DFT results

* Sn4Pt3Se4 (P1, No. 1), (010) surface plane: r2SCAN E_surf 0.1 J/m2